Calculated properties

BiLa3O6 in R-3 by DFT-r2SCAN -> weight gain in the first step of aluminum uptake 3.7 %